First-principles data

When monoclinic Hf2Ta2C3 in C2/m is calculated with r2SCAN, the volume of the unit cell (14 atoms) is 185.8 Å³ and the volume per atom is 13.27 Å³.

When trigonal Ge7SiC4 in P3m1 is calculated with SCAN, the volume of the conventional unit cell is 182.7 Å³ and the number of formula units Z is 1.

When tetragonal Ti2TaIr in P4/mmm is calculated with PBEsol, the cell volume (4 atoms) is 62.43 Å³ and the volume per atom is 15.61 Å³.

We ran SevenNet-0 (machine-learned potential) on tetragonal UAsSe in P4/nmm and found that its unit cell volume (Z = 2) is 132.3 Å³ and its volume per atom is 22.04 Å³.